S4SnSr2 [Ama2, No. 40], Sn-on-S antisite defect (Sn_{S}), direct coordinates 0.05 0.27 0.16, Wyckoff symbol 8c by r²SCAN+rVV10 with HSE06 band edges -> E(+3/+2) - E_VBM 0.57 eV, E_CBM - E(+3/+2) 3.04 eV, E(+2/0) - E_VBM 2.16 eV, E_CBM - E(+2/0) 1.45 eV, E(0/-1) - E_VBM 2.50 eV, E_CBM - E(0/-1) 1.10 eV
Bi3NbO7 [C222_1, No. 20], p-type transport by HSE06 + spin-orbit coupling -> maximum power factor per unit relaxation time (PF/τ) at 300 K 15 ×10¹⁰ W/(m K² s), maximum power factor per unit relaxation time (PF/τ) at 600 K 20 ×10¹⁰ W/(m K² s), maximum power factor per unit relaxation time (PF/τ) at 900 K 21 ×10¹⁰ W/(m K² s)